HfRuGa2 (#11) | r2SCAN | size of the Ru NMR quadrupolar coupling CQ 64.5 MHz | frequency of the uppermost Ru NQR line 19.2 MHz | EFG tensor eigenvalue Vzz for Ga 5.41 ×10²¹ V/m² | Ga-site field-gradient asymmetry parameter 0.76 | size of the Ga NMR quadrupolar coupling CQ 22.4 MHz | frequency of the uppermost Ga NQR line 12.2 MHz
TaPdPt4 (C2/m) | r2SCAN | size of the Pd NMR quadrupolar coupling CQ 127 MHz | frequency of the uppermost Pd NQR line 38.2 MHz